According to DFT (PBE), orthorhombic KAg2SbSe4 in I222 has a conventional cell volume of 492.6 Å³ and a number of formula units Z of 2.

According to PET-OMAD-S (machine-learned potential), orthorhombic Cs2AgInBr3Cl3 in Cmmm has a conventional cell volume (Z = 4) of 1234 Å³.

At the r2SCAN meta-GGA level, hexagonal La7Co3 in P6_3mc shows a conventional cell volume (Z = 2) of 545.0 Å³.

According to MACE-MPA-0 (machine-learned potential), 2H-CuAlO2 in P63/mmc has a conventional cell volume of 82.54 Å³ and a number of atoms in the cell of 8.

According to PET-OMAD-S (machine-learned potential), monoclinic ordered W0.5Mo0.5 in P2/m has a conventional cell volume of 93.18 Å³ and a number of atoms in the cell of 6.

At the HISS level, monoclinic Ta6O in C2/m shows a conventional cell volume (Z = 4) of 456.3 Å³ and a volume per atom of 16.30 Å³.

At the DFT (PBE) level, hexagonal VTaC2 in P-6 shows a conventional cell volume of 132.1 Å³ and a number of atoms in the cell of 12.

According to DFT (PBEsol), thortveitite-type Mg2As2O7 has a conventional cell volume (22 atoms) of 261.4 Å³.

At the DFT (PBE) level, tetragonal HfNi4P2 in P4_2/mnm shows a conventional cell volume of 170.1 Å³ and a number of atoms in the cell of 14.

At the r2SCAN meta-GGA level, monoclinic Sc6CN2 in C2/m shows a conventional cell volume (Z = 2) of 296.5 Å³.

At the r²SCAN+rVV10 level, orthorhombic Tl2Cu2SnSe4 in Ibam shows a conventional cell volume (Z = 4) of 892.8 Å³.

At the DFT (PBEsol) level, tetragonal Ti2NbZn3 in P4/mmm shows a conventional cell volume of 90.29 Å³ and a number of formula units Z of 1.

At the r2SCAN meta-GGA level, rhombohedral Pd4Ge3As9 in R3 shows a conventional cell volume (hexagonal axes) of 963.8 Å³, a number of formula units Z of 3 and a volume per atom of 20.08 Å³.

At the HSE06 hybrid DFT level, hexagonal Y3RhAgPdGa3 in P-6 shows a conventional cell volume of 179.2 Å³, a number of formula units Z of 1 and a volume per atom of 19.91 Å³.

At the r2SCAN meta-GGA level, tetragonal Be4BAs in I4_1/amd shows a conventional cell volume of 246.0 Å³ and a number of atoms in the cell of 24.

At the DFT (PBE) level, Hf2V2Pd4Si7 in I4/mmm shows a conventional cell volume of 906.6 Å³ and a number of formula units Z of 4.